Q: What does r²SCAN+rVV10 give for a (001)-oriented surface of ordered SnTe₀.₇₅Se₀.₂₅ (Cmmm, No. 65) (outermost layer a half layer of Sn₂Te₂, subsurface Sn₂TeSe)?
A: The surface energy per unit area is 0.44 J/m^2.

Task: estimate the DFT-r2SCAN result for a (101̄0)-oriented surface of Fe₇Al₂ (P3̄m1, No. 164) (outermost layer Fe₂Al, subsurface Fe₂Al).
Answer: work function Φ 4.10 eV

Task: estimate the r²SCAN+rVV10 and r²SCAN result for InPS4 (C2/m).
Answer: ν of the strongest IR band 485 cm-1, intensity of the strongest infrared line 692 km/mol, combined IR intensity of all vibrational modes 2200 km/mol and max. polar LO freq. 604 cm-1

Task: estimate the r²SCAN+rVV10 result for Re(101̄0)/LiB₃O₅(210).
Answer: shortest distance across the interface 2.15 Å and interfacial dipole shift 0.944 eV